Simulation summary

crystal & symmetry & experiment & method & remark & ΔE$_{f}$ [eV atom⁻¹] \\
\hline
niobium pentabromide (NbBr$_{5}$) & P$\bar{1}$, triclinic & NbBr5 (phase not stated): formation enthalpy -556.1 kJ/mol, or -0.9606 eV/atom (298 K) & HSEsol & - & -0.97 \\
MgZnTe2 & Pmn21 & - & r²SCAN+rVV10 & - & -0.77 \\
Ga$_{3}$PtCd$_{3}$Ge$_{2}$ & P$\bar{6}$2m, hexagonal & - & DFT (LDA) & doubtful: it includes the strain energy of another functional's geometry & -0.05 \\
TiMoCu & P4/nmm & - & DFT-PBEsol & - & -0.17 \\
MgPb$_{4}$Se$_{5}$ & I4, tetragonal & - & WC & doubtful: it includes the strain energy of another functional's geometry & -0.72 \\
Fe4Zn9 & I-43m & - & DFT-r2SCAN & - & -0.03 \\
Er$_{2}$PbSe$_{4}$ & Pnma, orthorhombic & - & r²SCAN+rVV10 & - & -1.75 \\
Ga$_{12}$CoSc$_{4}$ & Im$\bar{3}$m, cubic & - & DFT-r2SCAN & - & -0.51 \\